Computed values

Mobile electrons in trizinc diarsenate (Zn3(AsO4)2) (space group P2_1/c) was studied in r2SCAN+SOC, where its Seebeck coefficient at 600 K and a carrier concentration of 1e+18 cm⁻³ equals -451 uV/K, its Seebeck coefficient at 600 K and a carrier concentration of 1e+19 cm⁻³ equals -258 uV/K and its Seebeck coefficient at 600 K and a carrier concentration of 1e+20 cm⁻³ equals -96 uV/K.
Within r2SCAN+SOC, mobile electrons in Sr2Sb (space group I4/mmm) (remark: The undoped crystal's own electrons and holes change the coefficient by 10 μV/K or more up to 10²⁰ per cm³ at 300 K, up to 10²¹ at 600 K and up to 10²¹ at 900 K, and the second set's often at heavier doping and lower temperature too. Those values, of which some even have their sign reversed, hang on the overlap, and on giving electrons and holes the same relaxation time. r2SCAN can close a real gap) is found to have a Seebeck coefficient at 600 K and a carrier concentration of 1e+18 cm⁻³ of -1 uV/K, a Seebeck coefficient at 600 K and a carrier concentration of 1e+19 cm⁻³ of -2 uV/K, a Seebeck coefficient at 600 K and a carrier concentration of 1e+20 cm⁻³ of -7 uV/K and a Seebeck coefficient at 600 K and a carrier concentration of 1e+21 cm⁻³ of -34 uV/K.